Within BEEF-vdW, cubic Li$_2$AuGe in F$\bar{4}$3m, #216 is found to have a cell volume V of 248.3 Å³ and a number of formula units Z of 4.
HgZnS2 in P3m1 was studied in DFT (PBEsol), where its volume of the conventional unit cell (4 atoms) equals 88.79 Å³.
Within r2SCAN meta-GGA, SrAuIn2 in Cmcm is found to have a cell volume V (Z = 4) of 408.6 Å³.
monoclinic In$_2$Te in C2/m, #12 was studied in r2SCAN meta-GGA (remark: doubtful), where its unit cell volume (Z = 4) equals 369.6 Å³.
Within r2SCAN+rVV10, monoclinic Ni$_7$IrTa$_4$Te$_8$ in Cm, #8 is found to have a conventional cell volume (40 atoms) of 798.8 Å³ and a volume per atom of 19.97 Å³.
Within rVV10, monoclinic ScIn$_3$Se$_4$Te$_2$ in Cm, #8 is found to have a cell volume V (Z = 2) of 606.0 Å³.
Within r2SCAN meta-GGA, tetragonal Ti$_6$Fe$_2$Co$_3$Ir in I4mm, #107 (remark: doubtful) is found to have a unit cell volume (Z = 2) of 326.8 Å³.
Within OFR2, double perovskite strontium aluminum niobate is found to have a unit-cell volume (40 atoms) of 469.7 Å³.
Within PBE+D3(BJ), WSn2NbS8 in P3m1 is found to have a conventional cell volume of 238.4 Å³ and a number of formula units Z of 1.
Within r2SCAN meta-GGA, hexagonal Fe$_2$Sc$_3$Ga$_3$S$_{12}$ in P6$_3$, #173 is found to have a cell volume of 863.2 Å³ and a number of formula units Z of 2.
Within PET-OMAD-S (machine-learned potential), cubic TiPtPb in F$\bar{4}$3m, #216 is found to have a volume of the conventional unit cell (Z = 4) of 245.4 Å³.
Within DFT (PBEsol), rhombohedral lead zirconate (PbZrO$_3$) in R$\bar{3}$, #148 (remark: doubtful: two programs disagree under PBEsol) is found to have a unit cell volume (hexagonal axes) of 488.9 Å³, a number of atoms in the cell of 30 and a volume per atom of 16.30 Å³.
monoclinic Zn$_2$Hg$_2$STe$_3$ in Cm, #8 was studied in BEEF-vdW, where its cell volume V equals 503.4 Å³, its number of formula units Z equals 2 and its volume per atom equals 31.46 Å³.
Within r2SCAN meta-GGA, ScCuBe3Zn in P-6m2 is found to have a unit cell volume of 72.30 Å³ and a number of atoms in the cell of 6.
Within r2SCAN meta-GGA, tetragonal Ti$_6$MoWFe$_4$ in I4/mmm, #139 is found to have a volume of the conventional unit cell of 331.1 Å³, a number of formula units Z of 2 and a volume per atom of 13.80 Å³.
Within PET-OMat-S (machine-learned potential), orthorhombic NbVN$_2$ in Imm2, #44 is found to have a unit cell volume (Z = 2) of 79.49 Å³.